Q: What does r2SCAN+U give for MgNiF5 (P21/c) (at 600 K)?
A: The frequency below which heat is carried (50%) is 58 cm-1 and the frequency below which heat is carried (90%) is 224 cm-1.